Simulation summary

In experiments on Hg3Se2Br2 (C2/m), the band gap is 2.22 eV (direct). With SCAN, we obtain for Hg₃Se₂Br₂ [C2/m, #12] a computed band-gap energy of 1.71 eV.
Calculations on K2UNp2Se6 [C2/m] with hybrid DFT (HSE06) yield a computed band-gap energy of 1.75 eV.
With hybrid DFT (HSE06), we obtain for SrLaAu₂P₂ [P3̄m1, #164] (-3.6% [112̄0] uniaxial strain) a computed band-gap energy of 0.00 eV.
Calculations on Hf₂Zr₂VMoNi₂ [I4mm, #107] with DFT (r2SCAN) yield a computed band-gap energy of 0.00 eV.
With hybrid DFT (HSE06), we obtain for Rb₄Pu₃ZrSe₈ [R3̄m, #166] a computed band-gap energy of 0.06 eV.
Calculations on Ba₆Ca₂RuIr₃O₁₈ [Cm, #8] with hybrid DFT (HSE06) yield a computed band-gap energy of 0.34 eV.
Calculations on CH₂ClI [Pna2₁, #33] ((001) plane strained biaxially by -1%) with PBE0 yield a computed band-gap energy of 5.33 eV.
Calculations on Zn₃SiGe₂P₆ [C2, #5] with DFT (PBEsol) yield a computed band-gap energy of 0.32 eV.
With hybrid DFT (HSE06), we obtain for RbIn₃Mo₁₂Se₅S₇ [Pm, #6] a computed band-gap energy of 0.08 eV.
Calculations on Au₂Se [Pn3̄m, #224] with hybrid DFT (HSE06) yield a computed band-gap energy of 2.90 eV.
Calculations on a statistically disordered mixed crystal of Ge₀.₃₇₃Si₀.₆₂₇ [Fd3̄m, #227] with hybrid DFT (HSE06) yield a computed band-gap energy of 1.08 eV.
With DFT (r2SCAN), we obtain for Hf₂TaRh₅ [Pbam, #55] a computed band-gap energy of 0.00 eV.
With hybrid DFT (HSE06), we obtain for KGeH₂F₈ [P1̄, #2] a computed band-gap energy of 2.75 eV.
With hybrid DFT (HSE06), we obtain for SrTi₄(PO₄)₆ [R3̄, #148] a computed band-gap energy of 4.68 eV.
With hybrid DFT (HSE06), we obtain for Ga₂SeS₂ [Imm2, #44] a computed band-gap energy of 1.66 eV.
With hybrid DFT (HSE06), we obtain for TiTaCr [Imma, #74] a computed band-gap energy of 0.00 eV.